crystal	symmetry	functional	result	expt.
Ni3NaO6	C2/m	r²SCAN+U	convex hull distance ΔE_hull 21 meV per atom; mass per unit volume 4.27 g/cm³	-
CuNBr	P21/c	r²SCAN+rVV10	convex hull distance ΔE_hull 43 meV per atom; cohesive energy Ec 3.68 eV atom⁻¹; mass per unit volume 4.09 g/cm³	-
V5CaO7	P21/m	r²SCAN+U	convex hull distance ΔE_hull 17 meV per atom; mass per unit volume 4.99 g/cm³	-
SnSr2	Pnma	DFT (r2SCAN)	convex hull distance ΔE_hull 0.0 meV per atom; cohesive energy Ec 3.04 eV atom⁻¹; mass per unit volume 4.25 g/cm³; ΔHf (incl. SOC) -0.755 eV atom⁻¹	density 4.29 g/cm³ (NiSiTi type, X-ray diffraction)
Sr4Al6O12(SO4)	I-43m	DFT (r2SCAN)	convex hull distance ΔE_hull 9 meV per atom; cohesive energy Ec 5.97 eV atom⁻¹; mass per unit volume 3.11 g/cm³	-
Ra3IrC3N3	P63/m	DFT (r2SCAN)	convex hull distance ΔE_hull 0.0 meV per atom; cohesive energy Ec 5.55 eV atom⁻¹; mass per unit volume 6.80 g/cm³; ΔHf (incl. SOC) -0.676 eV atom⁻¹	-
Ba2SrTc2N6	C2/m	DFT (r2SCAN)	convex hull distance ΔE_hull 8 meV per atom; cohesive energy Ec 5.02 eV atom⁻¹; mass per unit volume 5.06 g/cm³	-
BiFe2CmO6	Pmc21	r²SCAN+U	convex hull distance ΔE_hull 17 meV per atom; mass per unit volume 9.23 g/cm³; total magnetization 0.00 μB per formula unit; ΔHf (incl. SOC) -2.060 eV atom⁻¹	-
C16H18OS	P-1	r²SCAN+rVV10	convex hull distance ΔE_hull 151 meV per atom; cohesive energy Ec 4.84 eV atom⁻¹; mass per unit volume 1.37 g/cm³	-
Ga2Te2IBr	Cm	r²SCAN+rVV10	convex hull distance ΔE_hull 46 meV per atom; cohesive energy Ec 2.87 eV atom⁻¹; mass per unit volume 4.70 g/cm³; ΔHf (incl. SOC) -0.527 eV atom⁻¹	-
C15H9NO6	P-1	r²SCAN+rVV10	convex hull distance ΔE_hull 340 meV per atom; cohesive energy Ec 5.36 eV atom⁻¹; mass per unit volume 1.69 g/cm³	-
C30H24F6N8O8S2Zn	P-1	r²SCAN+rVV10	convex hull distance ΔE_hull 271 meV per atom; cohesive energy Ec 4.98 eV atom⁻¹; mass per unit volume 1.79 g/cm³	-
W2YbLiO8	P2/c	DFT (r2SCAN)	convex hull distance ΔE_hull 0.0 meV per atom; cohesive energy Ec 6.17 eV atom⁻¹; mass per unit volume 7.83 g/cm³; ΔHf (incl. SOC) -2.651 eV atom⁻¹	density 7.89 g/cm³ (single crystal, X-ray density)
FeTlNaBr5	C2/c	r²SCAN+U+rVV10	convex hull distance ΔE_hull 63 meV per atom; mass per unit volume 4.29 g/cm³; ΔHf (incl. SOC) -0.948 eV atom⁻¹	-
RuBiSe	P21/c	DFT (r2SCAN)	convex hull distance ΔE_hull 0.0 meV per atom; cohesive energy Ec 4.00 eV atom⁻¹; mass per unit volume 10.15 g/cm³; ΔHf (incl. SOC) -0.269 eV atom⁻¹	-
MnLiCsS2	I-4m2	DFT (r2SCAN)	convex hull distance ΔE_hull 0.0 meV per atom; cohesive energy Ec 3.70 eV atom⁻¹; mass per unit volume 3.58 g/cm³	-
RbGeCl2F	P21/m	r²SCAN+rVV10	convex hull distance ΔE_hull 71 meV per atom; cohesive energy Ec 3.57 eV atom⁻¹; mass per unit volume 2.83 g/cm³	-
Fr2ZrTe3O12	R-3m	DFT (r2SCAN)	convex hull distance ΔE_hull 0.0 meV per atom; mass per unit volume 6.59 g/cm³; ΔHf (incl. SOC) -1.752 eV atom⁻¹	-
Ti3Mg2O8	C2/m	DFT (r2SCAN)	convex hull distance ΔE_hull 62 meV per atom; cohesive energy Ec 6.29 eV atom⁻¹; mass per unit volume 3.77 g/cm³	-
Co2OF3	Cmcm	r²SCAN+U	convex hull distance ΔE_hull 62 meV per atom; mass per unit volume 4.77 g/cm³	-
SnSc2Se4	Cmcm	DFT (r2SCAN)	convex hull distance ΔE_hull 44 meV per atom; cohesive energy Ec 4.55 eV atom⁻¹; mass per unit volume 5.08 g/cm³; ΔHf (incl. SOC) -1.489 eV atom⁻¹	-
CdHCl3	P21/m	r²SCAN+rVV10	convex hull distance ΔE_hull 15 meV per atom; cohesive energy Ec 2.62 eV atom⁻¹; mass per unit volume 3.34 g/cm³	-
Cs6OBr3	R-3c	r²SCAN+rVV10	convex hull distance ΔE_hull 15 meV per atom; cohesive energy Ec 2.79 eV atom⁻¹; mass per unit volume 3.88 g/cm³	-
AlBaSbS4	P21/m	r²SCAN+rVV10	convex hull distance ΔE_hull 84 meV per atom; cohesive energy Ec 4.30 eV atom⁻¹; mass per unit volume 3.67 g/cm³; ΔHf (incl. SOC) -1.289 eV atom⁻¹	-
BiK4F	Cmcm	r²SCAN+rVV10	convex hull distance ΔE_hull 11 meV per atom; cohesive energy Ec 2.50 eV atom⁻¹; mass per unit volume 3.21 g/cm³; ΔHf (incl. SOC) -1.307 eV atom⁻¹	-
Nb3Rb2Cl9	C2/m	r²SCAN+rVV10	convex hull distance ΔE_hull 0.0 meV per atom; cohesive energy Ec 4.25 eV atom⁻¹; mass per unit volume 3.49 g/cm³	-
MoNbMgO6	P42nm	r²SCAN+U	convex hull distance ΔE_hull 55 meV per atom; mass per unit volume 5.08 g/cm³	-
KHIF	Cm	r²SCAN+rVV10	convex hull distance ΔE_hull 11 meV per atom; cohesive energy Ec 3.08 eV atom⁻¹; mass per unit volume 3.25 g/cm³; ΔHf (incl. SOC) -1.677 eV atom⁻¹	-
WInLaO6	P-31c	DFT (r2SCAN)	convex hull distance ΔE_hull 97 meV per atom; cohesive energy Ec 6.09 eV atom⁻¹; mass per unit volume 6.89 g/cm³; ΔHf (incl. SOC) -2.604 eV atom⁻¹	-
Cd2Na2PoO6	C2/m	DFT (r2SCAN)	convex hull distance ΔE_hull 12 meV per atom; cohesive energy Ec 3.42 eV atom⁻¹; mass per unit volume 6.11 g/cm³; ΔHf (incl. SOC) -1.222 eV atom⁻¹	-
RhNiF6	R-3	r²SCAN+U	convex hull distance ΔE_hull 0.0 meV per atom; mass per unit volume 4.81 g/cm³	-
NiN2H6Br2	C2/m	r²SCAN+U+rVV10	convex hull distance ΔE_hull 0.0 meV per atom; mass per unit volume 3.25 g/cm³	-